Computed values

Ca2Pt3Ga (R-3m) | r2SCAN | 400–700 nm absorption cross section per volume of a sphere in water in the small-particle limit: 21 μm²/μm³ | 700–1350 nm absorption cross section per volume of a sphere in water in the small-particle limit: 4.1 μm²/μm³
Zr3Ga2 on Cd2SeTe(001) | r2SCAN with HSE06 band edges (remark: this method failed its lab check) | Schottky barrier height for electrons: -0.12 eV | Schottky barrier height for holes: 1.22 eV